Simulation summary

Compound & Symmetry & System & Theory & Result \\
\hline
CaSiP2O8 & C2/c & ε_[001] = -3.6%, uniaxial & PET-OMat-S (machine-learned potential) & strain-induced change in total energy 6.425 meV atom⁻¹; uniaxial stress (+ tensile, − compressive) -4.958 GPa \\
Be5Rh6As & Cmmm & - & r2SCAN meta-GGA & DOS at the Fermi level 0.22 per eV per atom \\